DFT results

Q: What does DFT-PBEsol give for moganite (SiO2) [C2/c]?
A: The lowest optical phonon at the zone centre (negative if imaginary) is 57.24 cm⁻¹, the mean electronic relative permittivity is 2.464 and the long-wavelength refractive index (mean over directions) is 1.570.
Experiment gives SiO2 (amorphous) an electronic permittivity of 2.25. Experiment gives SiO2 (quartz, P3121) a refractive index of 1.544 (at 589 nm, birefringent).

Q: What does DFT (r2SCAN) give for ZnCaF5 [C2/c]?
A: The lowest optical phonon at the zone centre (negative if imaginary) is 27.53 cm⁻¹.

Task: estimate the PET-OMat-S (machine-learned potential) result for CuZnPt2Ba4Sb4 [Imm2] (-3% strain along [001], no Poisson relaxation).
Answer: lowest optical phonon at the zone centre (negative if imaginary) 34.80 cm⁻¹

Q: What does WC give for MgZrIrCo [F-43m]?
A: The lowest optical phonon at the zone centre (negative if imaginary) is 166.9 cm⁻¹.

Task: estimate the MACE-MPA-0 (machine-learned potential) result for BiCu3Se4 [P-43m].
Answer: lowest optical phonon at the zone centre (negative if imaginary) 45.28 cm⁻¹

Task: estimate the DFT-PBEsol result for Pt2TaZn [Pmm2].
Answer: lowest optical phonon at the zone centre (negative if imaginary) 62.81 cm⁻¹, electron-phonon coupling constant λ 0.613 and electrons' mean free path at 300 K 4.080 nm

Task: estimate the DFT-PBEsol result for BaO2 [Cmcm] (-2.4% [010] uniaxial strain).
Answer: lowest optical phonon at the zone centre (negative if imaginary) 92.19 cm⁻¹, mean electronic relative permittivity 3.213 and long-wavelength refractive index (mean over directions) 1.792
In experiments on unstrained BaO2 (I4/mmm), the refractive index is 1.775 (at 589 nm, middle principal value).

Q: What does hybrid DFT (HSE06) give for Co2MnLu2 [Immm] (remark: doubtful: it relaxed to a cell whose proportions differ from the given one's by over 8%)?
A: The lowest optical phonon at the zone centre (negative if imaginary) is -185.2 cm⁻¹.

Task: estimate the rVV10 result for Sn2TiSe6 [C2/m].
Answer: lowest optical phonon at the zone centre (negative if imaginary) -92.26 cm⁻¹

Q: What does hybrid DFT (HSE06) give for Ni5GeSn [P4/mmm]?
A: The lowest optical phonon at the zone centre (negative if imaginary) is 114.3 cm⁻¹.

Q: What does DFT-PBEsol give for Ca4PAsBr2 [P2/m]?
A: The lowest optical phonon at the zone centre (negative if imaginary) is 64.23 cm⁻¹, the mean electronic relative permittivity is 6.074 and the long-wavelength refractive index (mean over directions) is 2.465.

Task: estimate the Stillinger-Weber (force field) result for Hg4Se2STe [Pm].
Answer: lowest optical phonon at the zone centre (negative if imaginary) 43.17 cm⁻¹

Q: What does DFT-PBEsol give for CaZr2Pd2 [I4/mmm]?
A: The lowest optical phonon at the zone centre (negative if imaginary) is 113.9 cm⁻¹, the resistivity from phonons at 300 K (in the basal plane) is 23.81 μΩ cm, the resistivity from phonons at 300 K (along c) is 29.94 μΩ cm, the electron-phonon coupling constant λ is 0.189 and the electrons' mean free path at 300 K is 10.45 nm.

Task: estimate the MACE-MPA-0 (machine-learned potential) result for Ta2MgO6 [C2/m].
Answer: lowest optical phonon at the zone centre (negative if imaginary) -96.45 cm⁻¹

Q: What does DFT (r2SCAN) give for GaLi2BS4 [I-4]?
A: The lowest optical phonon at the zone centre (negative if imaginary) is 135.3 cm⁻¹.

Task: estimate the DFT (r2SCAN) result for Sn2Zr [Cmcm].
Answer: lowest optical phonon at the zone centre (negative if imaginary) 70.06 cm⁻¹